r2SCAN gives Y2Cu2Ga3 [Cmcm] a R at λ = 450 nm of 46 %, a R at λ = 550 nm of 47 %, a R at λ = 633 nm of 48 % and a R at λ = 650 nm of 49 %.
r²SCAN+rVV10 gives La6AgSe5 [C2/m] a R at λ = 450 nm of 27 %, a R at λ = 550 nm of 17 %, a R at λ = 633 nm of 48 % and a R at λ = 650 nm of 53 %.
r2SCAN predicts that Ba2Pd5Si4 [Cmce] has a R at λ = 450 nm of 35 %, a R at λ = 550 nm of 42 %, a R at λ = 633 nm of 51 % and a R at λ = 650 nm of 52 %.
r2SCAN predicts that Nb2W3Mo3 [Immm] has a R at λ = 450 nm of 57 %, a R at λ = 550 nm of 56 %, a R at λ = 633 nm of 59 % and a R at λ = 650 nm of 60 %.
r2SCAN gives Sr7Pd2Ag2 [Imm2] a R at λ = 450 nm of 45 %, a R at λ = 550 nm of 57 %, a R at λ = 633 nm of 64 % and a R at λ = 650 nm of 65 %.
r2SCAN gives Ca5Pd4Au [P4/mmm] a R at λ = 450 nm of 51 %, a R at λ = 550 nm of 60 %, a R at λ = 633 nm of 74 % and a R at λ = 650 nm of 76 %.
r2SCAN predicts that Ca2Mg5Zn2Al [P4/mbm] has a R at λ = 450 nm of 71 %, a R at λ = 550 nm of 78 %, a R at λ = 633 nm of 83 % and a R at λ = 650 nm of 83 %.
r2SCAN gives Ca7Sn2GeN2 [Cmmm] a R at λ = 450 nm of 41 %, a R at λ = 550 nm of 39 %, a R at λ = 633 nm of 38 % and a R at λ = 650 nm of 37 %.
r2SCAN predicts that ZrFe3Ge2 [P63/mmc] has a R at λ = 450 nm of 47 %, a R at λ = 550 nm of 53 %, a R at λ = 633 nm of 59 % and a R at λ = 650 nm of 60 %.
r2SCAN gives La2Ag3Zn4Al [P-4m2] a R at λ = 450 nm of 54 %, a R at λ = 550 nm of 59 %, a R at λ = 633 nm of 59 % and a R at λ = 650 nm of 60 %.
r2SCAN predicts that Mg2Pd3In2 [R-3m] has a R at λ = 450 nm of 47 %, a R at λ = 550 nm of 69 %, a R at λ = 633 nm of 77 % and a R at λ = 650 nm of 78 %.
r2SCAN predicts that YMg2Ni2 [I4/mmm] has a R at λ = 450 nm of 62 %, a R at λ = 550 nm of 61 %, a R at λ = 633 nm of 63 % and a R at λ = 650 nm of 64 %.
r2SCAN gives La2Pd3InAl4 [P-4m2] a R at λ = 450 nm of 50 %, a R at λ = 550 nm of 56 %, a R at λ = 633 nm of 53 % and a R at λ = 650 nm of 53 %.
r2SCAN predicts that Ca2IrGe3 [Fmmm] has a R at λ = 450 nm of 42 %, a R at λ = 550 nm of 39 %, a R at λ = 633 nm of 50 % and a R at λ = 650 nm of 51 %.
r2SCAN predicts that Ni2InSn2 [Pmmn] has a R at λ = 450 nm of 47 %, a R at λ = 550 nm of 61 %, a R at λ = 633 nm of 64 % and a R at λ = 650 nm of 64 %.
r2SCAN predicts that CaIr3Si2 [P6/mmm] has a R at λ = 450 nm of 60 %, a R at λ = 550 nm of 58 %, a R at λ = 633 nm of 60 % and a R at λ = 650 nm of 62 %.